Computed values

At the r2SCAN+rVV10 level, VRb$_3$O$_2$S$_2$ [Fmm2] shows a density of 3.21 g/cm³, an energy above competing phases of 35 meV/atom and a cohesive energy of 4.30 eV/atom.
At the PBE0 level, NaPF$_6$ (sodium hexafluorophosphate) [F$\bar{4}$3m] shows a formation energy of -2.9 eV per atom.
According to phonons alone in PBEsol, at 300 K, ReNb$_3$ [Fm$\bar{3}$m] has a mean free path of electrons at 300 K of 12.4 nm.
According to optB86b-vdW, ZrSiTe (zirconium silicon telluride) [P4/nmm] has a magnetic moment of 0.0 μB per atom.
At the DFT-PBEsol level, tetragonal rutile tin dioxide shows a lowest optical phonon at the zone centre (negative if imaginary) of 102.1 cm⁻¹.
According to r2SCAN+U, CrMn$_2$KO$_6$ [Cmcm] (remark: the magnetic order is undecided) has a magnetic moment of 0.9 μB per atom.
At the DFT-r2SCAN level, PdBaO$_2$ [P4/mmm] shows a density of 7.20 g/cm³, a cohesive energy of 4.71 eV/atom and a states at Fermi level of 0.38 per eV per atom.
According to DFT-HSE06, TaSe$_2$Cl$_2$ [C2/m] has a calculated band gap of 1.1 eV.